[r2SCAN+U] Mn11Cu7O24 (C2/m): opposite-spin valence band edge below the VBM = 0.62 eV, absolute difference between majority- and minority-spin CBM energies = 1.14 eV
[r²SCAN] GdTeO3F (P21/m): opposite-spin valence band edge below the VBM = 0.03 eV, absolute difference between majority- and minority-spin CBM energies = 0.02 eV
[r2SCAN+U] WInMnO6 (P42nm): opposite-spin valence band edge below the VBM = 1.01 eV, absolute difference between majority- and minority-spin CBM energies = 0.85 eV
[r²SCAN] K3EuGe3O8(OH)2 (Pnma): opposite-spin valence band edge below the VBM = 0.87 eV, absolute difference between majority- and minority-spin CBM energies = 2.90 eV